Calculated properties

crystal & space group & case & method & remark & result \\
\hline
intermetallic Mg3HfZr & P63mc, hexagonal & - & r2SCAN & - & average volume per atom 22.1 A^3/atom \\
TiSn5O3 & P21 & - & r2SCAN & - & average volume per atom 24.1 A^3/atom \\
intermetallic Ba2SrNa & Cmmm, orthorhombic & - & LDA & - & DOS within ~0.2 eV of E_F 1.437 states/eV per atom; mean Fermi velocity ⟨v_F⟩ 2.110 10⁵ m/s \\
CsRbNa2S2 & P4mm & - & r2SCAN+rVV10 & - & E_above_hull 6 meV/atom; atomisation energy per atom 2.98 eV per atom; mass density 3.19 g cm⁻³ \\
Y6As2TeS3 & C2/m, monoclinic & - & r2SCAN & - & shear modulus G 52.8 GPa; Young's modulus E 131 GPa; Poisson's ratio ν 0.24; mass density 5.31 g cm⁻³; K 84.4 GPa; universal anisotropy factor A_U 0.92 \\
ThAgPO & P4/nmm, tetragonal & - & r2SCAN & - & mean vibrational frequency 206 cm⁻¹; T_D derived from the average phonon frequency 395 K; widest gap in the phonon density of states 0 cm⁻¹; vibrational zero-point energy 38.3 meV/atom; mass-specific isochoric heat capacity at 298 K 0.233 kJ/(kg K) \\
rock-salt NaBr & Fm-3m & +2% uniaxial strain along [110] & PBEsol & - & lowest zone-center optical phonon frequency (negative if imaginary) 130.6 cm⁻¹ \\
double perovskite Sr2DyNbO6 & - & - & r2SCAN & - & vibrational free energy F_vib at T = 50 K 55 meV/atom; vibrational free energy F_vib at T = 100 K 52 meV/atom; vibrational free energy F_vib at T = 200 K 40 meV/atom; vibrational free energy F_vib at T = 298 K 20 meV/atom; vibrational free energy F_vib at T = 600 K -82 meV/atom; vibrational free energy F_vib at T = 1000 K -273 meV/atom \\
magnesium palladium copper antimonide Mg2Pd4CuSb & R-3m, rhombohedral & - & r2SCAN & metallic, and in good metals electrons carry most of the heat & B/G 4.48; longitudinal elastic wave velocity (v_l) 4.33 km s⁻¹; speed of sound (transverse waves) 1.79 km s⁻¹; mean acoustic wave velocity 2.03 km s⁻¹; T_Debye 242 K; amorphous limit of the lattice thermal conductivity 0.70 W/mK \\
Li4P2O8·4H2O(100) surface & P21/c, monoclinic & terminated by H over LiO, from the bulk band edges & HSE06 & - & VBM depth below vacuum 7.03 eV \\
ZnIn2Te3Se & P1, triclinic & - & r2SCAN+rVV10 and r2SCAN & - & electron Fröhlich coupling constant 0.304; E_b (electron polaron) 6.6 meV; electron-polaron mass m_pol 0.14 m₀; dimensionless Fröhlich hole–phonon coupling constant 0.560; polaron binding energy E_p (holes) 12 meV; average LO phonon energy 22 meV \\
calcium zinc oxide Ca3ZnO4 & Cm, monoclinic & - & HSE06, without spin-orbit coupling & - & theoretical photodiode E_g 3.78 eV \\